Computed values

| crystal | symmetry | observed | method | remark | result |
|---|---|---|---|---|---|
| Al₃O₄ | P3̄m1 | - | r2SCAN | - | D_calc 2.94 g/cm³; energy above the convex hull of competing phases 395 meV atom⁻¹; cohesive energy of the solid 5.92 eV atom⁻¹; density of states at the Fermi level 0.11 per eV per atom |
| a-Si₀.₆₆Al₀.₃₄O₀.₈₂₂N₀.₆₇₂ | - | - | r²SCAN+rVV10 | a learned potential made the glass | material density 2.91 g/cm³ |
| TaNb₂W₂V | Cmmm | - | r2SCAN | - | D_calc 13.22 g/cm³; ⟨d_NN⟩ 2.726 Å; lattice parameter a 3.213 Å; b-axis length 4.592 Å; cell parameter along the c axis 13.37 Å; average nearest-neighbor distance at the 8-coordinate V site 2.739 Å |
| Ba5ZrNb3O13 | I4mm | - | r2SCAN | - | D_calc 6.46 g/cm³; energy above the convex hull of competing phases 6 meV atom⁻¹; cohesive energy of the solid 6.47 eV atom⁻¹; density of states at the Fermi level 0.22 per eV per atom |
| Ca₆₈Zr₂₀B₇P₅ metallic glass | - | - | r2SCAN | a learned potential made the glass; the alloy has partly unmixed | material density 2.28 g/cm³ |
| AgAl₅ | P1 | - | PBEsol | - | D_calc 4.090 g/cm³; ⟨d_NN⟩ 2.799 Å; lattice parameter a 2.859 Å; b-axis length 5.651 Å; cell parameter along the c axis 6.567 Å; average nearest-neighbor distance at the 12-coordinate Ag site 2.859 Å |
| V₂Mn₃Ge | Immm | - | r2SCAN | - | D_calc 6.86 g/cm³; energy above the convex hull of competing phases 14 meV atom⁻¹; cohesive energy of the solid 4.09 eV atom⁻¹; density of states at the Fermi level 0.30 per eV per atom |
| VF₂ (vanadium(II) fluoride) | Pa3̄ | VF2 (tetragonal, P42/mnm): density = 3.96 g/cm³ | r2SCAN | - | D_calc 4.38 g/cm³; energy above the convex hull of competing phases 15 meV atom⁻¹; cohesive energy of the solid 5.17 eV atom⁻¹ |